Simulation summary

r²SCAN predicts that Ca₃SnF₂ [Cmcm] (under biaxial strain of -0.8% in the (001) plane) has a longest distance from F to its first shell of neighbours of 2.294 Å and a strain normal to the (001) plane of 0.491 %.